Calculated properties

Formula & Case & Functional & Remark & Result \\
\hline
amorphous O-Hf (33.3 at.% Hf, balance O) & C$_\text{i}$, averaged over sites & HSE06 & this method missed its lab check; a learned potential made the glass & +3 → +4 charge transition level above the valence band top, atoms fixed in the relaxed structure of charge state +3 1.00 eV; vertical charge transition level below the CBM, charge +3 to +4 4.61 eV; +3 → +2 charge transition level above the valence band top, atoms fixed in the relaxed structure of charge state +3 4.48 eV; vertical charge transition level below the CBM, charge +3 to +2 1.14 eV; +1 → +2 charge transition level above the valence band top, atoms fixed in the relaxed structure of charge state +1 2.02 eV; vertical charge transition level below the CBM, charge +1 to +2 3.60 eV \\
amorphous Al2O3 & interstitial H, mean over sites & HSE06 & this method missed its lab check; a learned potential made the glass & 0 → +1 charge transition level above the valence band top, atoms fixed in the relaxed structure of charge state 0 0.44 eV; vertical charge transition level below the CBM, charge 0 to +1 5.02 eV; 0 → -1 charge transition level above the valence band top, atoms fixed in the relaxed structure of charge state 0 5.06 eV; vertical charge transition level below the CBM, charge 0 to -1 0.41 eV; -1 → 0 charge transition level above the valence band top, atoms fixed in the relaxed structure of charge state -1 0.14 eV; vertical charge transition level below the CBM, charge -1 to 0 5.34 eV \\
amorphous ZrO2 & P on Zr's site, mean over sites & HSE06 & this method missed its lab check; a learned potential made the glass & 0 → +1 charge transition level above the valence band top, atoms fixed in the relaxed structure of charge state 0 1.03 eV; vertical charge transition level below the CBM, charge 0 to +1 4.18 eV; 0 → -1 charge transition level above the valence band top, atoms fixed in the relaxed structure of charge state 0 4.62 eV; vertical charge transition level below the CBM, charge 0 to -1 0.60 eV; -1 → 0 charge transition level above the valence band top, atoms fixed in the relaxed structure of charge state -1 1.18 eV; vertical charge transition level below the CBM, charge -1 to 0 4.03 eV \\
amorphous O-Sr-Ti (20 at.% Sr and 20 at.% Ti, balance O) & C$_\text{i}$, averaged over sites & HSE06 & this method missed its lab check; a learned potential made the glass & +1 → +2 charge transition level above the valence band top, atoms fixed in the relaxed structure of charge state +1 1.83 eV; vertical charge transition level below the CBM, charge +1 to +2 2.95 eV; 0 → +1 charge transition level above the valence band top, atoms fixed in the relaxed structure of charge state 0 2.04 eV; vertical charge transition level below the CBM, charge 0 to +1 2.77 eV; -1 → 0 charge transition level above the valence band top, atoms fixed in the relaxed structure of charge state -1 2.20 eV; vertical charge transition level below the CBM, charge -1 to 0 2.60 eV \\
amorphous O-W (25 at.% W, balance O) & H$_\text{O}$, averaged over sites & HSE06 & this method missed its lab check; a learned potential made the glass; only 1 of 6 sites gave a value & -1 → 0 charge transition level above the valence band top, atoms fixed in the relaxed structure of charge state -1 2.39 eV; vertical charge transition level below the CBM, charge -1 to 0 1.46 eV \\
amorphous O-Hf-Si-N (18.2 at.% Hf, 18.2 at.% Si and 18.2 at.% N, balance O) & N$_\text{i}$, averaged over sites & HSE06 & this method missed its lab check in oxides; a learned potential made the glass & +1 → 0 charge transition level above the valence band top, atoms fixed in the relaxed structure of charge state +1 3.52 eV; vertical charge transition level below the CBM, charge +1 to 0 0.91 eV; 0 → +1 charge transition level above the valence band top, atoms fixed in the relaxed structure of charge state 0 0.35 eV; vertical charge transition level below the CBM, charge 0 to +1 4.08 eV; 0 → -1 charge transition level above the valence band top, atoms fixed in the relaxed structure of charge state 0 3.61 eV; vertical charge transition level below the CBM, charge 0 to -1 0.77 eV \\
amorphous O-Zr-Si (16.7 at.% Zr and 16.7 at.% Si, balance O) & Ge$_\text{Si}$, averaged over sites & HSE06 & this method missed its lab check; a learned potential made the glass & -1 → 0 charge transition level above the valence band top, atoms fixed in the relaxed structure of charge state -1 1.97 eV; vertical charge transition level below the CBM, charge -1 to 0 3.60 eV; -2 → -1 charge transition level above the valence band top, atoms fixed in the relaxed structure of charge state -2 1.72 eV; vertical charge transition level below the CBM, charge -2 to -1 3.85 eV \\
amorphous HfSiO4 & Bi on Hf's site, mean over sites & HSE06 & this method missed its lab check; a learned potential made the glass & -2 → -1 charge transition level above the valence band top, atoms fixed in the relaxed structure of charge state -2 3.41 eV; vertical charge transition level below the CBM, charge -2 to -1 2.53 eV \\
amorphous O-Si (33.3 at.% Si, balance O) & Mg$_\text{i}$, averaged over sites & HSE06 & this method missed its lab check; a learned potential made the glass; HSE06 spreads holes too much in silica & 0 → +1 charge transition level above the valence band top, atoms fixed in the relaxed structure of charge state 0 2.99 eV; vertical charge transition level below the CBM, charge 0 to +1 4.52 eV \\
amorphous O-Ga (40 at.% Ga, balance O) & O$_\text{i}$, averaged over sites & HSE06 & this method missed its lab check; a learned potential made the glass; only 1 of 6 sites gave a value & -1 → 0 charge transition level above the valence band top, atoms fixed in the relaxed structure of charge state -1 -0.12 eV; vertical charge transition level below the CBM, charge -1 to 0 3.84 eV \\
amorphous InGaZnO4 & Sr on In's site, mean over sites & HSE06 & this method missed its lab check; a learned potential made the glass & 0 → -1 charge transition level above the valence band top, atoms fixed in the relaxed structure of charge state 0 2.35 eV; vertical charge transition level below the CBM, charge 0 to -1 0.38 eV \\
amorphous O-Zn-Sn (20 at.% Zn and 20 at.% Sn, balance O) & Cl$_\text{i}$, averaged over sites & HSE06 & this method missed its lab check; a learned potential made the glass; only 2 of 6 sites gave a value & 0 → +1 charge transition level above the valence band top, atoms fixed in the relaxed structure of charge state 0 -0.15 eV; vertical charge transition level below the CBM, charge 0 to +1 2.60 eV; -1 → 0 charge transition level above the valence band top, atoms fixed in the relaxed structure of charge state -1 0.09 eV; vertical charge transition level below the CBM, charge -1 to 0 2.49 eV \\
amorphous AlN & interstitial Co, mean over sites & HSE06 & this method missed its lab check in oxides; a learned potential made the glass & +3 → +2 charge transition level above the valence band top, atoms fixed in the relaxed structure of charge state +3 0.63 eV; vertical charge transition level below the CBM, charge +3 to +2 2.86 eV; +2 → +1 charge transition level above the valence band top, atoms fixed in the relaxed structure of charge state +2 2.09 eV; vertical charge transition level below the CBM, charge +2 to +1 1.43 eV; +1 → +2 charge transition level above the valence band top, atoms fixed in the relaxed structure of charge state +1 0.32 eV; vertical charge transition level below the CBM, charge +1 to +2 3.20 eV \\
amorphous O-La (40 at.% La, balance O) & Rh$_\text{La}$, averaged over sites & HSE06 & this method missed its lab check; a learned potential made the glass & -1 → 0 charge transition level above the valence band top, atoms fixed in the relaxed structure of charge state -1 1.11 eV; vertical charge transition level below the CBM, charge -1 to 0 3.66 eV; -1 → -2 charge transition level above the valence band top, atoms fixed in the relaxed structure of charge state -1 4.04 eV; vertical charge transition level below the CBM, charge -1 to -2 0.73 eV; -2 → -1 charge transition level above the valence band top, atoms fixed in the relaxed structure of charge state -2 1.79 eV; vertical charge transition level below the CBM, charge -2 to -1 2.98 eV \\
amorphous O-In (40 at.% In, balance O) & Pd$_\text{In}$, averaged over sites & HSE06 & this method missed its lab check; a learned potential made the glass; only 2 of 6 sites gave a value & -3 → -2 charge transition level above the valence band top, atoms fixed in the relaxed structure of charge state -3 2.27 eV; vertical charge transition level below the CBM, charge -3 to -2 -0.21 eV \\
amorphous O-Ta (28.6 at.% Ta, balance O) & Si$_\text{O}$, averaged over sites & HSE06 & this method missed its lab check; a learned potential made the glass & +1 → +2 charge transition level above the valence band top, atoms fixed in the relaxed structure of charge state +1 2.80 eV; vertical charge transition level below the CBM, charge +1 to +2 2.09 eV; 0 → +1 charge transition level above the valence band top, atoms fixed in the relaxed structure of charge state 0 2.59 eV; vertical charge transition level below the CBM, charge 0 to +1 2.30 eV; -1 → 0 charge transition level above the valence band top, atoms fixed in the relaxed structure of charge state -1 3.53 eV; vertical charge transition level below the CBM, charge -1 to 0 1.36 eV \\
amorphous TiO2 & Co on Ti's site, mean over sites & HSE06 & this method missed its lab check; a learned potential made the glass & -1 → 0 charge transition level above the valence band top, atoms fixed in the relaxed structure of charge state -1 0.39 eV; vertical charge transition level below the CBM, charge -1 to 0 3.84 eV \\
amorphous O-La-Si (18.2 at.% La and 18.2 at.% Si, balance O) & Sn$_\text{Si}$, averaged over sites & HSE06 & this method missed its lab check; a learned potential made the glass; only 3 of 6 sites gave a value & +1 → 0 charge transition level above the valence band top, atoms fixed in the relaxed structure of charge state +1 2.89 eV; vertical charge transition level below the CBM, charge +1 to 0 2.97 eV \\
amorphous O-Al-Mg (28.6 at.% Al and 14.3 at.% Mg, balance O) & B$_\text{Al}$, averaged over sites & HSE06 & this method missed its lab check; a learned potential made the glass; only 3 of 6 sites gave a value & -1 → 0 charge transition level above the valence band top, atoms fixed in the relaxed structure of charge state -1 3.32 eV; vertical charge transition level below the CBM, charge -1 to 0 1.86 eV \\
amorphous Y2O3 & interstitial O, mean over sites & HSE06 & this method missed its lab check; a learned potential made the glass; only 3 of 6 sites gave a value & +1 → 0 charge transition level above the valence band top, atoms fixed in the relaxed structure of charge state +1 2.86 eV; vertical charge transition level below the CBM, charge +1 to 0 2.29 eV \\
amorphous Si$_{3}$N$_{4}$ & Li$_\text{Si}$, averaged over sites & HSE06 & this method missed its lab check in oxides; a learned potential made the glass & -2 → -3 charge transition level above the valence band top, atoms fixed in the relaxed structure of charge state -2 3.67 eV; vertical charge transition level below the CBM, charge -2 to -3 0.54 eV; -3 → -2 charge transition level above the valence band top, atoms fixed in the relaxed structure of charge state -3 1.66 eV; vertical charge transition level below the CBM, charge -3 to -2 2.50 eV \\
amorphous O-Nb (28.6 at.% Nb, balance O) & holes trapped by the film itself, averaged over sites & HSE06 & this method missed its lab check; a learned potential made the glass; only 1 of 6 sites gave a value & +2 → +1 charge transition level above the valence band top, atoms fixed in the relaxed structure of charge state +2 4.35 eV; vertical charge transition level below the CBM, charge +2 to +1 -0.03 eV \\
amorphous O-Al-Si (25 at.% Al and 12.5 at.% Si, balance O) & O$_\text{i}$, averaged over sites & HSE06 & this method missed its lab check; a learned potential made the glass; HSE06 spreads holes too much in silica; only 3 of 6 sites gave a value & -2 → -1 charge transition level above the valence band top, atoms fixed in the relaxed structure of charge state -2 0.66 eV; vertical charge transition level below the CBM, charge -2 to -1 5.07 eV \\